Calculated properties

Crystal & Symmetry & Functional & Result \\
\hline
Zr3Ir2CuGa2Al & Amm2, No. 38 & r²SCAN & mean Bader charge on zirconium atoms 1.68 e; mean Bader charge on iridium atoms -2.31 e; mean Bader charge on copper atoms -1.36 e; mean Bader charge on gallium atoms -0.20 e; mean Bader charge on aluminum atoms 1.34 e \\
La2Cu4Zn5 & Fmmm & r²SCAN & mean Bader charge on lanthanum atoms 1.44 e; mean Bader charge on copper atoms -0.47 e; mean Bader charge on zinc atoms -0.20 e \\
TlBrO4 & Pnma, No. 62 & r²SCAN & mean Bader charge on thallium atoms 0.90 e; mean Bader charge on bromine atoms 2.78 e; mean Bader charge on oxygen atoms -0.92 e \\
Ag7Zn3Al2 & P-1 & r²SCAN & mean Bader charge on silver atoms -0.39 e; mean Bader charge on zinc atoms 0.14 e; mean Bader charge on aluminum atoms 1.16 e \\
Mg2CuIn & I4/mmm, No. 139 & r²SCAN & mean Bader charge on magnesium atoms 1.51 e; mean Bader charge on copper atoms -1.28 e; mean Bader charge on indium atoms -1.73 e \\
BaCuBiAs & P4/nmm, No. 129 & r2SCAN+rVV10 & mean Bader charge on barium atoms 1.27 e; mean Bader charge on copper atoms 0.14 e; mean Bader charge on bismuth atoms -0.42 e; mean Bader charge on arsenic atoms -0.99 e \\
Sr2NF & R-3m, No. 166 & r²SCAN & mean Bader charge on strontium atoms 1.45 e; mean Bader charge on nitrogen atoms -2.00 e; mean Bader charge on fluorine atoms -0.91 e \\
YRuAl & Pnma & r²SCAN & mean Bader charge on yttrium atoms 1.57 e; mean Bader charge on ruthenium atoms -2.79 e; mean Bader charge on aluminum atoms 1.21 e \\
CrCo2Ni & P4/mmm, No. 123 & r²SCAN & mean Bader charge on chromium atoms 0.79 e; mean Bader charge on cobalt atoms -0.18 e; mean Bader charge on nickel atoms -0.44 e \\
antiperovskite Pr3AlC & Pm-3m, No. 221 & r²SCAN & mean Bader charge on praseodymium atoms 1.31 e; mean Bader charge on aluminum atoms -1.93 e; mean Bader charge on carbon atoms -2.01 e \\
LiCm2IrO6 & P21/c, No. 14 & r²SCAN & mean Bader charge on lithium atoms 0.90 e; mean net Bader charge per curium atom 2.16 e; mean Bader charge on iridium atoms 1.90 e; mean Bader charge on oxygen atoms -1.19 e \\
Nb6FeRu5 & C2/m, No. 12 & r²SCAN & mean Bader charge on niobium atoms 1.06 e; mean Bader charge on iron atoms -0.52 e; mean Bader charge on ruthenium atoms -1.17 e \\